crystal & space group & method & harmonic vibrational entropy at 298 K from r2SCAN [J/(mol K)] & highest optical phonon frequency at the Gamma point calculated with r2SCAN without LO/TO splitting [1/cm] & r²SCAN minimum phonon frequency (negative if imaginary, otherwise set to 0) [1/cm] & min. optical phonon freq. at Γ (DFT-r2SCAN, neg. if imag.) [1/cm] & phonon DOS centroid (r2SCAN) [1/cm] & ZPVE (r²SCAN) [meV per atom] & observed \\
\hline
RbSn$_{3}$ & #194 & r2SCAN, harmonic & 216.4 & 156 & 0 & 16 & 74 & 13.7 & - \\
RuO$_{2}$ & #205 & r2SCAN, harmonic & 41.1 & 620 & 0 & 212 & 424 & 78.9 & RuO2 (rutile, P42/mnm): highest zone-centre phonon = 716 cm⁻¹ (single crystal, B2g, highest of Raman-active modes only, Raman scattering) \\